Calculated properties

r2SCAN predicts that FeCo3Ge (Cmcm) has a maximum atomic magnetic moment μ_max of 3.02 Bohr magnetons, a saturation magnetization of 1.54 T, a magnitude of the spin polarization at the Fermi level of 37 % and an energy by which FM order is favored over the best competing order of 111 meV per magnetic atom. r2SCAN+U predicts that K3MgCo2F9 (P4/mmm) has a maximum atomic magnetic moment μ_max of 2.62 Bohr magnetons, a saturation magnetization of 0.00 T and an energy by which FM order is favored over the best competing order of -44 meV per magnetic atom.